Simulation summary

Hf2ZrAlC4 (Pmmm) was studied in r2SCAN, where its unit-cell volume equals 96.78 Å³ and its number of formula units Z equals 1.
Within PBEsol, monoclinic Ag2ZnSiO4 (Pc) is found to have a unit cell volume of 204.2 Å³, a number of atoms in the cell of 16 and a volume per atom of 12.77 Å³.